Crystal; Symmetry; System; Method; Remark; Result
Zr₆Rh₅Ir; Immm, no. 71; -; DFT (r2SCAN); -; "ε′(633 nm) -3.3; imaginary part of the dielectric constant at a wavelength of 633 nm 11"
V15AuC8; Cm; dilute Au solute; DFT (r2SCAN); -; "enthalpy of solution of the dopant 2.88 eV; enthalpy of solution of the dopant at saturation 2.99 eV; impurity relaxation volume Ω_rel 4.5 Å³; binding energy of the impurity-vacancy pair 1.92 eV"
InP; -; Ta migration by the interstitial mechanism, zinc-blende, charge +4, unpaired electrons: 1; CCSD(T) embedded in RPA+; -; 3D migration barrier 1.97 eV
Eu2SeBr2; P-3m1; -; r2SCAN+rVV10; -; calculated energy band gap 0.2 eV
Rb3H2I; P-3m1; -; r2SCAN+rVV10; -; energy separation between the two highest valence bands 0.13 eV
SrSn₃Se₄; Cmmm, no. 65; constrained to the CaSn₃Se₄ lattice; DFT (r2SCAN); -; calculated energy band gap 0.0 eV
Zr₃TiSe₈; P-43m, no. 215; -; DFT (r2SCAN); -; cell volume per atom 23 Å^3/atom
Mg₃PdIn; C2/m, no. 12; -; DFT (r2SCAN); -; calculated energy band gap 0.0 eV
C₁₂H₂₄Br₂FeN₂₄O₆; P-1, no. 2; -; r2SCAN+rVV10 shifted to the HSE06 gap; -; "n(589 nm) at 19° from the a axis 1.60; refractive index n at 3° from [010] (λ = 589 nm) 1.89; index of refraction at 589 nm for light polarized 36° from the c-axis 2.25"
TiTa₄Nb₃; Pmmm, no. 47; -; DFT (r2SCAN); -; "shear modulus G 46.1 GPa; modulus of elasticity 127 GPa; negative ratio of transverse to axial strain 0.38; density 12.2 g/cm³; inverse volume compressibility 176 GPa; universal anisotropy 0.02"
amorphous NiAl (atomic ratio Ni:Al = 80:20); -; -; DFT (r2SCAN); a learned potential made the glass; "density 7.768 g/cm³; average coordination number 12.265; mean nearest-neighbour bond distance 2.501 Å; energy of formation from the elements -0.169 eV/atom"
NiV₄S₈; C2/m, no. 12; -; DFT (r2SCAN); "has imaginary modes; without LO-TO splitting"; maximum zone-center phonon frequency (no LO-TO splitting) 430 1/cm